Computed values

crystal; symmetry; case; theory; remark; result; experiment
Ti5GaSb3; P6_3/mcm; -; DFT (r2SCAN); -; mean interband ε2 from 800 to 2500 nm 43; -
C17H14CoN2O4; P-1; -; r2SCAN+rVV10; -; volume 9 Å³/atom; -
LaCoIr; C2/m; -; DFT (r2SCAN); -; "log moment slope with log volume 1.23; hydrostatic bulk modulus 126 GPa"; -
argon; Fm-3m; P = 4 GPa; GW (G0W0@HSE06); -; theoretical band gap 13.8 eV; Ar (fcc, Fm-3m) at ambient pressure: band gap 14.2 eV
Al2TeSe2(301) slab; I4_1md; -; r2SCAN+rVV10; may be polar; surface energy 0.7 J/m2; -
bixbyite indium oxide; -; W_In center, 24d site (0.28, 0, 0.25); r2SCAN with HSE06 band edges; "further charges may be stable; Its formation energy is below zero at every Fermi level, so either the crystal takes up this defect in bulk, or a competing phase that would limit it isn't listed"; transition level above valence band (+3/+2) 2.01 eV; -
C14H12BBrF4O2; P-1; -; hybrid DFT (HSE06); -; "theoretical least direct gap 4.81 eV; theoretical band gap with spin-orbit coupling 4.75 eV"; -
CrRhP; Pnma; -; DFT (r2SCAN); -; "plasma frequency 0.64 eV; rms Fermi velocity 1.41 ×10⁵ m/s; resistivity times mean free path 203 ×10⁻¹⁶ Ω m²; lowest plasma frequency 0.61 eV; highest plasma frequency 0.66 eV; resistivity times mean free path along best axis 181 ×10⁻¹⁶ Ω m²"; -
cubic Na3Sb; Fm-3m; -; HSE06 + SOC; -; "undoped conductivity over relaxation time (600 K) 0.00050 ×10¹⁸ per Ω m s; undoped conductivity over relaxation time (900 K) 0.023 ×10¹⁸ per Ω m s"; -
Rh2PtSn4; C2/m; -; DFT (r2SCAN); -; states at the Fermi level 0.33 per eV per atom; -
W3Te2Se4; P-6m2; -; hybrid DFT (HSE06); -; theoretical band gap 1.1 eV; -
Y2RuZn; P4/mmm; -; DFT (r2SCAN); -; "permittivity at 633 nm (ε1) 0.04; permittivity at 633 nm (ε2) 18"; -